Calculated properties

## Fe in Fm-3m
DFT-PBEsol results
density of electronic states g(E) within roughly 0.2 eV on either side of the Fermi level: 1.601 states/eV per atom
average Fermi velocity: 3.819 10⁵ m/s
spin polarization ratio near the Fermi energy: -8.56 %
largest on-site spin moment: 0.495 μB
lab value: Fe (γ, Fm-3m): ordered moment 0.7 μB (for Fe, neutron diffraction)

## La2AgAl7 in P4mm
hybrid DFT (HSE06) results
remark: doubtful: the average over energy may be far from the value at the Fermi level itself, and can even change the other way
density of electronic states g(E) within roughly 0.2 eV on either side of the Fermi level: 0.291 states/eV per atom

## Nb3B4 in Immm
hybrid DFT (HSE06) results
density of electronic states g(E) within roughly 0.2 eV on either side of the Fermi level: 0.253 states/eV per atom

## ScRh2NiB in P4/mmm, no. 123
mBEEF results
density of electronic states g(E) within roughly 0.2 eV on either side of the Fermi level: 0.053 states/eV per atom

## LaInSiSn in Pmmm, no. 47, at the lattice parameters of LaInGaSn
r²SCAN+SOC results
density of electronic states g(E) within roughly 0.2 eV on either side of the Fermi level: 0.483 states/eV per atom

## Ca2PdAu, (010)-oriented slab, thickness t ≈ 9 Å (ordered-cell indices)
hybrid DFT (HSE06) results
remark: doubtful
density of electronic states g(E) within roughly 0.2 eV on either side of the Fermi level: 0.420 states/eV per atom

## V2Mo in Fmmm, no. 69
DFT (r2SCAN) results
density of electronic states g(E) within roughly 0.2 eV on either side of the Fermi level: 1.084 states/eV per atom
average Fermi velocity: 4.483 10⁵ m/s
directionally averaged bare plasma frequency: 7.297 eV
mean ρ0 × λ over crystal directions: 5.231 10⁻¹⁶ Ω m²

## Ba2IrAu in R3m, no. 160, under biaxial strain of +2.4% in the (0001) plane
mTASK results
remark: doubtful: the average over energy may be far from the value at the Fermi level itself, and can even change the other way
density of electronic states g(E) within roughly 0.2 eV on either side of the Fermi level: 0.531 states/eV per atom